First-principles data

UCaLiN3 (P2_1/m, monoclinic); r2SCAN meta-GGA; formation energy relative to the convex hull: 73 meV atom⁻¹; E_coh per atom: 5.22 eV per atom; ρ_calc: 6.25 g/cc; formation energy with SOC: -1.341 eV per atom